Computed values

Compound, Symmetry, Method, Result
Gd₃O₄Cl, "Cmcm, #63", r2SCAN meta-GGA, Cl 3p orbital occupancy per atom 5.5; centre of gravity of the occupied Cl 3p states with respect to the top of the valence band -2.35 eV
Ca₃Mg₂Cu₇, "R3̄m, #166", r2SCAN meta-GGA, Cu 3d orbital occupancy per atom 9.8; mean energy of the filled copper 3d states measured from the Fermi level -3.02 eV
La2ZnSb4, P-4m2, r2SCAN+rVV10, La 5d orbital occupancy per atom 2.2; La 4f orbital occupancy per atom 0.2; mean energy of the filled lanthanum 4f states measured from the Fermi level -1.34 eV; Zn 3d orbital occupancy per atom 9.9; mean energy of the filled zinc 3d states measured from the Fermi level -7.58 eV; Sb 5s orbital occupancy per atom 1.6
CaAgAu₂, "Pmmn, #59", r2SCAN meta-GGA, Ag 4d orbital occupancy per atom 9.9; mean energy of the filled silver 4d states measured from the Fermi level -4.66 eV; Au 5d orbital occupancy per atom 9.8; mean energy of the filled gold 5d states measured from the Fermi level -4.35 eV
AgNiIrF₆, "P3̄1c, #163", r2SCAN+U, Ag 4d orbital occupancy per atom 9.9; centre of gravity of the occupied Ag 4d states with respect to the top of the valence band -1.36 eV; Ni 3d orbital occupancy per atom 8.2; centre of gravity of the occupied Ni 3d states with respect to the top of the valence band -3.76 eV; Ir 5d orbital occupancy per atom 7.0; centre of gravity of the occupied Ir 5d states with respect to the top of the valence band -1.82 eV
KBe₄P₃, "P4/mmm, #123", r2SCAN meta-GGA, K 3p orbital occupancy per atom 6.0; centre of gravity of the occupied K 3p states with respect to the top of the valence band -14.37 eV; P 3p orbital occupancy per atom 3.8; centre of gravity of the occupied P 3p states with respect to the top of the valence band -3.06 eV
LiLaPdSn, "F4̄3m, #216", r2SCAN meta-GGA, Sn 5s orbital occupancy per atom 1.4; centre of gravity of the occupied Sn 5s states with respect to the top of the valence band -7.34 eV; Sn 5p orbital occupancy per atom 3.2; centre of gravity of the occupied Sn 5p states with respect to the top of the valence band -2.03 eV
Ba₂RhTaO₆, "P6₃/mmc, #194", r2SCAN meta-GGA, O 2p orbital occupancy per atom 5.0; centre of gravity of the occupied O 2p states with respect to the top of the valence band -3.82 eV
La₂SnBi, "Cmcm, #63", r2SCAN+rVV10, La 5d orbital occupancy per atom 2.1; La 4f orbital occupancy per atom 0.1; mean energy of the filled lanthanum 4f states measured from the Fermi level -1.45 eV; Sn 5s orbital occupancy per atom 1.4; mean energy of the filled tin 5s states measured from the Fermi level -7.13 eV; Sn 5p orbital occupancy per atom 2.8
Ga2SiF6, Fm-3m, r2SCAN meta-GGA, F 2p orbital occupancy per atom 5.6; centre of gravity of the occupied F 2p states with respect to the top of the valence band -3.61 eV
NbWSeS₃, "Pm, #6", r2SCAN+rVV10, Nb 4d orbital occupancy per atom 4.1; W 5d orbital occupancy per atom 4.9; mean energy of the filled tungsten 5d states measured from the Fermi level -3.09 eV; Se 4p orbital occupancy per atom 4.2; mean energy of the filled selenium 4p states measured from the Fermi level -3.02 eV; S 3p orbital occupancy per atom 4.3
MgPdCu2, P4/mmm, r2SCAN meta-GGA, Pd 4d orbital occupancy per atom 9.6; mean energy of the filled palladium 4d states measured from the Fermi level -3.44 eV; Cu 3d orbital occupancy per atom 9.8; mean energy of the filled copper 3d states measured from the Fermi level -2.98 eV
ScNi₃Si₂, "C2/m, #12", r2SCAN meta-GGA, Sc 3d orbital occupancy per atom 1.9; mean energy of the filled scandium 3d states measured from the Fermi level -2.42 eV; Ni 3d orbital occupancy per atom 8.9; mean energy of the filled nickel 3d states measured from the Fermi level -2.48 eV; Si 3p orbital occupancy per atom 3.2; mean energy of the filled silicon 3p states measured from the Fermi level -4.00 eV
Sc6PS2, C2/m, r2SCAN meta-GGA, Sc 3d orbital occupancy per atom 1.9; mean energy of the filled scandium 3d states measured from the Fermi level -1.88 eV; P 3p orbital occupancy per atom 4.0; mean energy of the filled phosphorus 3p states measured from the Fermi level -3.34 eV; S 3p orbital occupancy per atom 4.7; mean energy of the filled sulfur 3p states measured from the Fermi level -5.31 eV
La₅Au₂In, "I4/mcm, #140", r2SCAN meta-GGA, In 5s orbital occupancy per atom 1.2; mean energy of the filled indium 5s states measured from the Fermi level -5.23 eV; In 5p orbital occupancy per atom 2.3; mean energy of the filled indium 5p states measured from the Fermi level -1.17 eV
Y₂AgIn₈, "P4/mmm, #123", r2SCAN meta-GGA, Y 4d orbital occupancy per atom 2.3; mean energy of the filled yttrium 4d states measured from the Fermi level -2.35 eV; Ag 4d orbital occupancy per atom 9.7; mean energy of the filled silver 4d states measured from the Fermi level -5.89 eV; In 5s orbital occupancy per atom 1.2; mean energy of the filled indium 5s states measured from the Fermi level -5.61 eV
ordered CoGa₀.₅Al₀.₅, "Fm3̄m, #225", r2SCAN meta-GGA, Al 3p orbital occupancy per atom 2.3; mean energy of the filled aluminum 3p states measured from the Fermi level -4.75 eV
Nb₄AlC₂As, "P6̄m2, #187", r2SCAN meta-GGA, As 4s orbital occupancy per atom 1.5; mean energy of the filled arsenic 4s states measured from the Fermi level -12.02 eV; As 4p orbital occupancy per atom 3.5; mean energy of the filled arsenic 4p states measured from the Fermi level -4.15 eV
Au₂Zn₂Sn, "P4/mbm, #127", r2SCAN meta-GGA, Au 5d orbital occupancy per atom 9.7; mean energy of the filled gold 5d states measured from the Fermi level -5.12 eV; Zn 3d orbital occupancy per atom 10; mean energy of the filled zinc 3d states measured from the Fermi level -7.78 eV; Sn 5s orbital occupancy per atom 1.7; mean energy of the filled tin 5s states measured from the Fermi level -7.17 eV
CrTa₃Se₆, "P6₃22, #182", r2SCAN meta-GGA, Cr 3d orbital occupancy per atom 4.8; mean energy of the filled chromium 3d states measured from the Fermi level -2.77 eV; Ta 5d orbital occupancy per atom 4.0; mean energy of the filled tantalum 5d states measured from the Fermi level -3.16 eV; Se 4p orbital occupancy per atom 4.4; mean energy of the filled selenium 4p states measured from the Fermi level -4.20 eV
La3CoGa3Si2, P-62m, r2SCAN meta-GGA, Ga 4s orbital occupancy per atom 1.1; mean energy of the filled gallium 4s states measured from the Fermi level -6.34 eV; Ga 4p orbital occupancy per atom 2.0; mean energy of the filled gallium 4p states measured from the Fermi level -2.98 eV; Si 3p orbital occupancy per atom 2.8; mean energy of the filled silicon 3p states measured from the Fermi level -2.19 eV
Cs3RbAg2Sb2, Pm, r2SCAN+rVV10, Cs 5p orbital occupancy per atom 6.0; centre of gravity of the occupied Cs 5p states with respect to the top of the valence band -9.57 eV; Rb 4p orbital occupancy per atom 6.0; centre of gravity of the occupied Rb 4p states with respect to the top of the valence band -12.18 eV; Ag 4d orbital occupancy per atom 9.9; centre of gravity of the occupied Ag 4d states with respect to the top of the valence band -3.92 eV
ordered Cd₀.₂Zn₀.₈Te, "P3m1, #156", r2SCAN+rVV10, Cd 4d orbital occupancy per atom 10; centre of gravity of the occupied Cd 4d states with respect to the top of the valence band -8.60 eV; Zn 3d orbital occupancy per atom 10; centre of gravity of the occupied Zn 3d states with respect to the top of the valence band -7.15 eV; Te 5s orbital occupancy per atom 1.9; centre of gravity of the occupied Te 5s states with respect to the top of the valence band -11.35 eV
Y₇PtS₅, "Cmcm, #63", r2SCAN meta-GGA, Y 4d orbital occupancy per atom 2.1; Pt 5d orbital occupancy per atom 8.9; mean energy of the filled platinum 5d states measured from the Fermi level -3.43 eV; S 3p orbital occupancy per atom 4.6; mean energy of the filled sulfur 3p states measured from the Fermi level -5.44 eV
Ba3RhBi, Pm-3m, r2SCAN+rVV10, Bi 6p orbital occupancy per atom 4.7; mean energy of the filled bismuth 6p states measured from the Fermi level -1.41 eV
GeH₂SI₂, "Cmc2₁, #36", r2SCAN+rVV10, Ge 4s orbital occupancy per atom 1.9; centre of gravity of the occupied Ge 4s states with respect to the top of the valence band -6.63 eV; Ge 4p orbital occupancy per atom 1.9; H 1s orbital occupancy per atom 0.6; centre of gravity of the occupied H 1s states with respect to the top of the valence band -7.13 eV; S 3p orbital occupancy per atom 4.2
La3SbO7, Cmcm, r2SCAN meta-GGA, Sb 5p orbital occupancy per atom 1.1; centre of gravity of the occupied Sb 5p states with respect to the top of the valence band -4.06 eV; O 2p orbital occupancy per atom 4.9; centre of gravity of the occupied O 2p states with respect to the top of the valence band -1.63 eV
TaO(AsO₄), "P4/n, #85", r2SCAN meta-GGA, Ta 5d orbital occupancy per atom 2.3; centre of gravity of the occupied Ta 5d states with respect to the top of the valence band -3.49 eV; As 4s orbital occupancy per atom 0.5; centre of gravity of the occupied As 4s states with respect to the top of the valence band -8.96 eV; As 4p orbital occupancy per atom 1.1; centre of gravity of the occupied As 4p states with respect to the top of the valence band -5.17 eV
Sr₃Ru₄Ge₄, "I4̄3m, #217", r2SCAN meta-GGA, Ru 4d orbital occupancy per atom 7.6; mean energy of the filled ruthenium 4d states measured from the Fermi level -2.21 eV; Ge 4s orbital occupancy per atom 1.5; mean energy of the filled germanium 4s states measured from the Fermi level -8.93 eV; Ge 4p orbital occupancy per atom 3.1; mean energy of the filled germanium 4p states measured from the Fermi level -2.91 eV
Np₂Ni₂In, "P4/mbm, #127", r2SCAN meta-GGA, In 5s orbital occupancy per atom 1.0; mean energy of the filled indium 5s states measured from the Fermi level -5.81 eV; In 5p orbital occupancy per atom 1.9; mean energy of the filled indium 5p states measured from the Fermi level -2.30 eV
CaLaAu₂Zn₂, "P3̄m1, #164", r2SCAN meta-GGA, Zn 3d orbital occupancy per atom 10; mean energy of the filled zinc 3d states measured from the Fermi level -7.50 eV
K₄U₃PuO₁₂, "C2/m, #12", r2SCAN+U, K 3p orbital occupancy per atom 6.0; centre of gravity of the occupied K 3p states with respect to the top of the valence band -12.97 eV; U 6d orbital occupancy per atom 1.6; centre of gravity of the occupied U 6d states with respect to the top of the valence band -3.92 eV; U 5f orbital occupancy per atom 2.5; centre of gravity of the occupied U 5f states with respect to the top of the valence band -2.02 eV